Calculated properties

Q: What does r2SCAN+SOC give for rhombohedral Y<sub>2</sub>IrPd<sub>3</sub> (space group R-3m)?
A: The unit cell volume (hexagonal axes) is 330.8 Å³ and the number of atoms in the cell is 18.

Task: estimate the r2SCAN+U result for rhombohedral SrMn<sub>4</sub>O<sub>8</sub> (space group R-3m).
Answer: unit cell volume (hexagonal axes) 534.7 Å³ and number of atoms in the cell 39

Q: What does r2SCAN give for tetragonal GaAlP<sub>2</sub> (space group P-4m2)?
A: The unit cell volume is 81.68 Å³, the number of formula units Z is 1 and the volume per atom is 20.42 Å³.

Task: estimate the r2SCAN+rVV10 result for monoclinic K<sub>2</sub>BH<sub>4</sub> (space group P2<sub>1</sub>/m).
Answer: unit cell volume (14 atoms) 288.3 Å³

Task: estimate the r2SCANh result for ScInTe3 (space group Cmc21).
Answer: unit cell volume (Z = 4) 686.0 Å³

Task: estimate the PBE+U result for orthorhombic K<sub>5</sub>MnO<sub>4</sub> (space group Pmn2<sub>1</sub>).
Answer: unit cell volume (20 atoms) 395.2 Å³ and volume per atom 19.76 Å³

Task: estimate the r2SCAN result for hexagonal ZrFe<sub>2</sub>Sb (space group P6<sub>3</sub>/mmc) (remark: not the ground state).
Answer: unit cell volume 135.5 Å³, number of formula units Z 2 and volume per atom 16.94 Å³

Task: estimate the LDA result for cubic Zr<sub>3</sub>NbC<sub>4</sub> (space group Pm-3m).
Answer: unit cell volume (8 atoms) 95.65 Å³

Q: What does r2SCAN+rVV10 give for monoclinic MnZnSb (space group P2<sub>1</sub>/m)?
A: The unit cell volume (6 atoms) is 111.1 Å³ and the volume per atom is 18.51 Å³.

Q: What does r2SCANh give for cubic Si<sub>4</sub>C<sub>3</sub> (space group I2<sub>1</sub>3)?
A: The unit cell volume (Z = 4) is 331.2 Å³.

Q: What does PBE give for orthorhombic Pd<sub>2</sub>InSb (space group Pmma)?
A: The unit cell volume is 166.7 Å³ and the number of formula units Z is 2.

Task: estimate the LDA result for hexagonal TaP (space group P-6m2).
Answer: unit cell volume (Z = 1) 30.45 Å³

Task: estimate the r2SCAN+D3(BJ) result for AuSn2Bi2 (space group C222).
Answer: unit cell volume 547.6 Å³ and number of formula units Z 4

Task: estimate the r2SCAN result for trigonal CaThAl<sub>4</sub>C<sub>4</sub> (space group P-3m1).
Answer: unit cell volume (Z = 1) 133.2 Å³

Q: What does HSE06 give for orthorhombic Cd<sub>2</sub>HgMgSe<sub>4</sub> (space group Pmm2)?
A: The unit cell volume is 227.4 Å³ and the number of formula units Z is 1.

Q: What does PBE give for trigonal InGa<sub>5</sub>P<sub>3</sub>As<sub>3</sub> (space group P31m)?
A: The unit cell volume is 277.3 Å³ and the number of atoms in the cell is 12.